{"formula": "tetragonal AgInSe2", "case": "In 3d XPS peak, reference: indium, in space group 139", "xc": "r2SCAN", "binding energy relative to the valence band maximum [eV]": 444.36, "XPS binding energy shift [eV]": 0.46, "initial-state contribution to the binding energy shift [eV]": -0.27, "final-state screening contribution to the chemical shift [eV]": 0.73}
{"formula": "TeO3", "sg": "R-3c", "case": "Te 3d5/2 core level", "xc": "HSE06", "binding energy relative to the valence band maximum [eV]": 570.81}
{"formula": "SrSi2O5", "sg": "Cmce", "case": "Sr 3d5/2 core level", "xc": "HSE06", "binding energy relative to the valence band maximum [eV]": 130.08}
{"formula": "orthorhombic Ba2SiO4", "case": "Ba 3d XPS peak, reference: barium, in space group 229", "xc": "r2SCAN", "binding energy relative to the valence band maximum [eV]": 778.14, "XPS binding energy shift [eV]": -2.36, "initial-state contribution to the binding energy shift [eV]": -4.44, "final-state screening contribution to the chemical shift [eV]": 2.08}
{"formula": "tetragonal SiO2", "sg": "I-42d", "case": "Si 2p XPS peak, reference: silicon, in space group 227", "xc": "r2SCAN", "binding energy relative to the valence band maximum [eV]": 99.93, "XPS binding energy shift [eV]": 1.14, "initial-state contribution to the binding energy shift [eV]": -1.75, "final-state screening contribution to the chemical shift [eV]": 2.89}
{"formula": "SrAl2Si2O8", "sg": "C2/c", "case": "O 1s core level, reference: IrO2, in space group 136", "xc": "r2SCAN", "binding energy relative to the valence band maximum [eV]": 529.02, "XPS binding energy shift [eV]": -0.98, "initial-state contribution to the binding energy shift [eV]": -4.07, "final-state screening contribution to the chemical shift [eV]": 3.09}
{"formula": "cubic CdZn3Se4", "sg": "P-43m", "case": "Se 3d XPS peak, reference: 2H-NbSe2, in space group 194", "xc": "r2SCAN", "binding energy relative to the valence band maximum [eV]": 53.33, "XPS binding energy shift [eV]": 0.23, "initial-state contribution to the binding energy shift [eV]": -0.50, "final-state screening contribution to the chemical shift [eV]": 0.73}
{"formula": "rhombohedral KPO2NH", "sg": "R-3", "case": "K 2p XPS peak, reference: potassium, in space group 229", "xc": "r2SCAN", "binding energy relative to the valence band maximum [eV]": 291.02, "XPS binding energy shift [eV]": -3.58, "initial-state contribution to the binding energy shift [eV]": -5.42, "final-state screening contribution to the chemical shift [eV]": 1.84}
{"formula": "scheelite-type SrMoO4", "sg": "I4_1/a", "case": "O 1s XPS peak", "xc": "HSE06", "binding energy relative to the valence band maximum [eV]": 526.53}
{"formula": "geikielite (MgTiO3)", "sg": "R-3", "case": "Ti 2p3/2 core level", "xc": "HSE06", "binding energy relative to the valence band maximum [eV]": 454.84}
{"formula": "kawazulite (Bi2Te2Se)", "case": "Se 3d5/2 XPS peak", "xc": "HSE06", "binding energy relative to the valence band maximum [eV]": 52.48}
{"formula": "PbZrO3", "sg": "Pbam", "case": "Pb 4f core level, reference: lead, in space group 225", "xc": "r2SCAN", "binding energy relative to the valence band maximum [eV]": 136.58, "XPS binding energy shift [eV]": -0.32, "initial-state contribution to the binding energy shift [eV]": -1.86, "final-state screening contribution to the chemical shift [eV]": 1.54}
{"formula": "α-Ga4GeO8", "sg": "C2/m", "case": "Ge 3d5/2 XPS peak", "xc": "HSE06", "binding energy relative to the valence band maximum [eV]": 28.36}
{"formula": "2H-YCuO2", "case": "O 1s XPS peak", "xc": "HSE06", "binding energy relative to the valence band maximum [eV]": 527.94}
{"formula": "orthorhombic Mg3V2O8", "sg": "Cmce", "case": "V 2p3/2 XPS peak", "xc": "HSE06", "binding energy relative to the valence band maximum [eV]": 514.23}
{"formula": "monoclinic Zn3Se2S", "sg": "Cc", "case": "Zn 2p3/2 XPS peak", "xc": "HSE06", "binding energy relative to the valence band maximum [eV]": 1018.14}
{"formula": "cubic Al4SbAs3", "sg": "P-43m", "case": "As 3d XPS peak, reference: arsenic, in space group 166", "xc": "r2SCAN", "binding energy relative to the valence band maximum [eV]": 40.12, "XPS binding energy shift [eV]": -1.58, "initial-state contribution to the binding energy shift [eV]": -2.09, "final-state screening contribution to the chemical shift [eV]": 0.51}
{"formula": "In7GaO12", "sg": "C2/c", "case": "O 1s core level", "xc": "HSE06", "binding energy relative to the valence band maximum [eV]": 526.50}
{"formula": "B-Ta2O5", "sg": "C2/c", "case": "O 1s core level, reference: IrO2, in space group 136", "xc": "r2SCAN", "binding energy relative to the valence band maximum [eV]": 528.01, "XPS binding energy shift [eV]": -1.99, "initial-state contribution to the binding energy shift [eV]": -3.40, "final-state screening contribution to the chemical shift [eV]": 1.41}
{"formula": "tetragonal Ba3TiO5", "sg": "I4/mcm", "case": "Ti 2p3/2 XPS peak", "xc": "HSE06", "binding energy relative to the valence band maximum [eV]": 455.01}
{"formula": "X2-Y2SiO5", "case": "Si 2p XPS peak, reference: silicon, in space group 227", "xc": "r2SCAN", "binding energy relative to the valence band maximum [eV]": 98.96, "XPS binding energy shift [eV]": 0.17, "initial-state contribution to the binding energy shift [eV]": -1.95, "final-state screening contribution to the chemical shift [eV]": 2.11}
{"formula": "In6WO12", "sg": "R-3", "case": "O 1s core level, reference: IrO2, in space group 136", "xc": "r2SCAN", "binding energy relative to the valence band maximum [eV]": 527.77, "XPS binding energy shift [eV]": -2.23, "initial-state contribution to the binding energy shift [eV]": -3.47, "final-state screening contribution to the chemical shift [eV]": 1.24}
{"formula": "CdZnTe2", "sg": "P-4m2", "case": "Zn 2p3/2 core level", "xc": "HSE06", "binding energy relative to the valence band maximum [eV]": 1018.71}
{"formula": "BiGaTeCl4", "sg": "I-4", "case": "Bi 4f7/2 core level", "xc": "HSE06", "binding energy relative to the valence band maximum [eV]": 155.65}
{"formula": "perovskite SrBiO3", "case": "Bi 4f7/2 XPS peak", "xc": "HSE06", "binding energy relative to the valence band maximum [eV]": 155.75}
{"formula": "orthorhombic perovskite YScO3", "case": "O 1s XPS peak, reference: IrO2, in space group 136", "xc": "r2SCAN", "binding energy relative to the valence band maximum [eV]": 527.55, "XPS binding energy shift [eV]": -2.45, "initial-state contribution to the binding energy shift [eV]": -4.03, "final-state screening contribution to the chemical shift [eV]": 1.58}
{"formula": "LT-ZrMo2O8", "case": "Mo 3d XPS peak, reference: molybdenum, in space group 229", "xc": "r2SCAN", "binding energy relative to the valence band maximum [eV]": 229.66, "XPS binding energy shift [eV]": 1.76, "initial-state contribution to the binding energy shift [eV]": -0.37, "final-state screening contribution to the chemical shift [eV]": 2.12}
{"formula": "cubic Bi12SnO20", "sg": "I23", "case": "Bi 4f XPS peak, reference: bismuth, in space group 166", "xc": "r2SCAN", "binding energy relative to the valence band maximum [eV]": 157.05, "XPS binding energy shift [eV]": 0.05, "initial-state contribution to the binding energy shift [eV]": -1.14, "final-state screening contribution to the chemical shift [eV]": 1.20}